First-principles data

W₂MoSe₆ in P6̄m2, no. 187, small hole polaron by r2SCAN+rVV10 (remark: no self-trapped carrier was found) => trapping energy 0.00 eV
chalcopyrite Ga₀.₅Al₀.₅P, small hole polaron by DFT (r2SCAN) (remark: no self-trapped carrier was found) => trapping energy 0.00 eV
Tl₄SiS₄ in Cc, no. 9, excess electron self-trapped as a small polaron by r2SCAN+rVV10 (remark: no self-trapped carrier was found) => trapping energy 0.00 eV
Ca4TiN4 in P-1, self-trapped electron by DFT (r2SCAN) (remark: no self-trapped carrier was found) => trapping energy 0.00 eV
SrAg2SiS4 in I222, self-trapped electron by DFT (r2SCAN) (remark: no self-trapped carrier was found) => trapping energy 0.00 eV
InGeS3 in P-31m, self-trapped electron by r2SCAN+rVV10 (remark: no self-trapped carrier was found) => trapping energy 0.00 eV
wurtzite GaN in P63mc, self-trapped hole by DFT (r2SCAN) (remark: no self-trapped carrier was found) => trapping energy 0.00 eV